Calculated properties

InAl₃GaP₃As₂ [Cm, #8] by GFN1-xTB (tight binding) -> cell volume V (20 atoms) 448.9 Å³, volume per atom 22.44 Å³
Si₂GeC [P4̄m2, #115] by DFT (LDA) -> cell volume V 58.56 Å³, number of atoms in the cell 4, volume per atom 14.64 Å³
MgPd3Ni2 [P-3m1] by HSEsol -> cell volume V (6 atoms) 82.29 Å³
CuAuIn₄ [P4/mmm, #123] by HSEsol -> cell volume V (6 atoms) 129.6 Å³
Cu2SnS3 [Cc] by DFT (LDA) -> cell volume V 454.3 Å³, number of formula units Z 4
Ga₃AlSb₂As₂ [Pm, #6] by DFT-PBEsol -> cell volume V 204.4 Å³, number of formula units Z 1
cubic Ba₂BiTaO₆ by PET-OMat-S (machine-learned potential) -> cell volume V (Z = 4) 655.4 Å³
ferroelectric lithium niobate [R3c, #161] by DFT-PBE -> cell volume V (hexagonal axes, 30 atoms) 327.0 Å³
Zn4SeS3 [R3m] by DFT-r2SCAN -> cell volume V (hexagonal axes) 487.9 Å³, number of atoms in the cell 24
germanium dioxide [C2/m, #12] by PET-MAD-S 1.6 (machine-learned potential) -> cell volume V (18 atoms) 175.9 Å³
Ga₄Al₄As₆BiSb [Pm, #6] by DFT-PBEsol -> cell volume V (Z = 1) 394.2 Å³
MnFe₃N₄ [P4̄3m, #215] by AM05 -> cell volume V 73.52 Å³, number of formula units Z 1
LiH₂N [P4₂/ncm, #138] by PBE+D3(BJ) -> cell volume V 111.4 Å³, number of atoms in the cell 16, volume per atom 6.961 Å³
La₂AuSi [Amm2, #38] by HISS+SOC -> cell volume V (Z = 2) 218.4 Å³
BaCu₂Ge [C2/m, #12] by DFT-PBEsol -> cell volume V 171.0 Å³, number of atoms in the cell 8, volume per atom 21.37 Å³
Pb₃Si₄Ge [Pm, #6] by DFT-HSE06 -> cell volume V (Z = 1) 216.8 Å³